Cu4GaTe5 (R3m) by r2SCAN+rVV10 => free-carrier plasma energy without interband screening 3.64 eV, minimum unscreened plasma energy over polarizations 2.05 eV, energy of the lowest-lying plasmon 15.35 eV, αs (opaque sample) 52 %, visible light transmission (VLT) through a 10 nm film 73 %, energy width ΔE of the hyperbolic window 0.00 eV
La2IrPd (Amm2, orthorhombic) by r²SCAN => free-carrier plasma energy without interband screening 4.45 eV, minimum unscreened plasma energy over polarizations 3.97 eV, energy of the lowest-lying plasmon 10.77 eV, αs (opaque sample) 45 %, visible light transmission (VLT) through a 10 nm film 20 %, energy width ΔE of the hyperbolic window 0.00 eV
Ti2ZnN (R-3m, rhombohedral) by r²SCAN => free-carrier plasma energy without interband screening 3.83 eV, minimum unscreened plasma energy over polarizations 3.55 eV, energy of the lowest-lying plasmon 14.33 eV, plasmonic quality factor −ε1/ε2 at 633 nm 0.04, αs (opaque sample) 45 %, visible light transmission (VLT) through a 10 nm film 25 %
LaLuO2 (R-3m) by r²SCAN => free-carrier plasma energy without interband screening 3.27 eV, minimum unscreened plasma energy over polarizations 1.53 eV, energy of the lowest-lying plasmon 14.63 eV, plasmonic quality factor −ε1/ε2 at 633 nm 0.97, αs (opaque sample) 38 %, visible light transmission (VLT) through a 10 nm film 48 %
Ti4GeSbN2 (P-6m2, hexagonal) by r²SCAN => free-carrier plasma energy without interband screening 4.76 eV, minimum unscreened plasma energy over polarizations 3.12 eV, energy of the lowest-lying plasmon 16.60 eV, plasmonic quality factor −ε1/ε2 at 633 nm 0.05, αs (opaque sample) 40 %, visible light transmission (VLT) through a 10 nm film 23 %
Ca2Pd3ZnSn4 (P-4m2, tetragonal) by r²SCAN => free-carrier plasma energy without interband screening 5.31 eV, minimum unscreened plasma energy over polarizations 4.60 eV, energy of the lowest-lying plasmon 12.42 eV, plasmonic quality factor −ε1/ε2 at 633 nm 0.87, αs (opaque sample) 35 %, visible light transmission (VLT) through a 10 nm film 45 %
Cu2AuAl2 (C2/m, monoclinic) by r²SCAN => free-carrier plasma energy without interband screening 6.40 eV, minimum unscreened plasma energy over polarizations 5.29 eV, energy of the lowest-lying plasmon 15.37 eV, plasmonic quality factor −ε1/ε2 at 633 nm 0.54, αs (opaque sample) 31 %, visible light transmission (VLT) through a 10 nm film 21 %
Y2PdAl6Si4 (R-3m) by r²SCAN => free-carrier plasma energy without interband screening 3.97 eV, minimum unscreened plasma energy over polarizations 2.02 eV, energy of the lowest-lying plasmon 15.71 eV, αs (opaque sample) 48 %, visible light transmission (VLT) through a 10 nm film 22 %, energy width ΔE of the hyperbolic window 0.15 eV
Ca6AgZn5 (Cmmm) by r²SCAN => free-carrier plasma energy without interband screening 5.17 eV, minimum unscreened plasma energy over polarizations 4.82 eV, energy of the lowest-lying plasmon 11.42 eV, plasmonic quality factor −ε1/ε2 at 633 nm 0.58, αs (opaque sample) 29 %, visible light transmission (VLT) through a 10 nm film 46 %
Nb3Fe (Pm-3n, cubic) by r²SCAN => free-carrier plasma energy without interband screening 2.29 eV, energy of the lowest-lying plasmon 10.16 eV, plasmonic quality factor −ε1/ε2 at 633 nm 0.46, αs (opaque sample) 30 %, visible light transmission (VLT) through a 10 nm film 15 %, average interband ε₂ between 800 and 2500 nm 85
Ti2PdSi2 (P4/mbm, tetragonal) by r²SCAN => free-carrier plasma energy without interband screening 2.23 eV, minimum unscreened plasma energy over polarizations 1.97 eV, energy of the lowest-lying plasmon 18.91 eV, αs (opaque sample) 47 %, visible light transmission (VLT) through a 10 nm film 26 %, energy width ΔE of the hyperbolic window 0.00 eV
CaCo3B2 (P6/mmm, hexagonal) by r²SCAN => free-carrier plasma energy without interband screening 3.39 eV, minimum unscreened plasma energy over polarizations 3.09 eV, energy of the lowest-lying plasmon 13.60 eV, αs (opaque sample) 49 %, visible light transmission (VLT) through a 10 nm film 33 %, energy width ΔE of the hyperbolic window 0.00 eV
ZrCuAuIn (F-43m, cubic) by r²SCAN => free-carrier plasma energy without interband screening 5.07 eV, energy of the lowest-lying plasmon 13.02 eV, interband absorption edge 0.48 eV, αs (opaque sample) 48 %, visible light transmission (VLT) through a 10 nm film 26 %, average interband ε₂ between 800 and 2500 nm 14
NH4InI3 (Pmm2, orthorhombic) by r2SCAN+rVV10 => free-carrier plasma energy without interband screening 2.93 eV, minimum unscreened plasma energy over polarizations 2.40 eV, energy of the lowest-lying plasmon 1.46 eV, interband absorption edge 2.28 eV, transparency bandwidth above the plasmon resonance 0.82 eV, αs (opaque sample) 70 %
Zr2AuAl (P4/mmm, tetragonal) by r²SCAN => free-carrier plasma energy without interband screening 4.67 eV, minimum unscreened plasma energy over polarizations 3.47 eV, energy of the lowest-lying plasmon 14.73 eV, plasmonic quality factor −ε1/ε2 at 633 nm 0.07, αs (opaque sample) 41 %, visible light transmission (VLT) through a 10 nm film 26 %
TiNbAl2 (I-4m2, tetragonal) by r²SCAN => free-carrier plasma energy without interband screening 3.92 eV, minimum unscreened plasma energy over polarizations 3.60 eV, energy of the lowest-lying plasmon 17.71 eV, αs (opaque sample) 45 %, visible light transmission (VLT) through a 10 nm film 22 %, energy width ΔE of the hyperbolic window 0.00 eV
BaCa2Ag2 (I4/mmm, tetragonal) by r²SCAN => free-carrier plasma energy without interband screening 3.40 eV, minimum unscreened plasma energy over polarizations 3.30 eV, energy of the lowest-lying plasmon 7.91 eV, plasmonic quality factor −ε1/ε2 at 633 nm 1.8, αs (opaque sample) 30 %, visible light transmission (VLT) through a 10 nm film 56 %
Ba3Pt2Zn2As4 (P-3m1) by r2SCAN+rVV10 => free-carrier plasma energy without interband screening 3.27 eV, minimum unscreened plasma energy over polarizations 0.26 eV, energy of the lowest-lying plasmon 11.91 eV, αs (opaque sample) 60 %, visible light transmission (VLT) through a 10 nm film 47 %, energy width ΔE of the hyperbolic window 0.41 eV
Ag2Zn (C2/m, monoclinic) by r²SCAN => free-carrier plasma energy without interband screening 8.10 eV, minimum unscreened plasma energy over polarizations 7.77 eV, plasmonic quality factor −ε1/ε2 at 633 nm 3.4, αs (opaque sample) 15 %, visible light transmission (VLT) through a 10 nm film 43 %, energy width ΔE of the hyperbolic window 0.00 eV
MoMn2Co (Fm-3m, cubic) by r²SCAN => free-carrier plasma energy without interband screening 3.91 eV, energy of the lowest-lying plasmon 9.84 eV, αs (opaque sample) 42 %, visible light transmission (VLT) through a 10 nm film 14 %, average interband ε₂ between 800 and 2500 nm 26
Ag5Zn2Al5 (C2/m) by r²SCAN => free-carrier plasma energy without interband screening 5.95 eV, minimum unscreened plasma energy over polarizations 5.20 eV, energy of the lowest-lying plasmon 12.58 eV, plasmonic quality factor −ε1/ε2 at 633 nm 0.99, αs (opaque sample) 20 %, visible light transmission (VLT) through a 10 nm film 14 %
CaPdPtGa5 (Imm2) by r²SCAN => free-carrier plasma energy without interband screening 5.21 eV, minimum unscreened plasma energy over polarizations 4.64 eV, energy of the lowest-lying plasmon 14.22 eV, plasmonic quality factor −ε1/ε2 at 633 nm 0.48, αs (opaque sample) 34 %, visible light transmission (VLT) through a 10 nm film 20 %
Hf2CTe (R3m, rhombohedral) by r²SCAN => free-carrier plasma energy without interband screening 3.03 eV, minimum unscreened plasma energy over polarizations 2.61 eV, energy of the lowest-lying plasmon 19.90 eV, interband absorption edge 0.35 eV, αs (opaque sample) 53 %, visible light transmission (VLT) through a 10 nm film 34 %
K3Ag2CdCl9 (P-3m1, trigonal) by r2SCAN+rVV10 => free-carrier plasma energy without interband screening 1.73 eV, minimum unscreened plasma energy over polarizations 1.47 eV, energy of the lowest-lying plasmon 1.95 eV, transparency bandwidth above the plasmon resonance 3.09 eV, αs (opaque sample) 66 %, visible light transmission (VLT) through a 10 nm film 94 %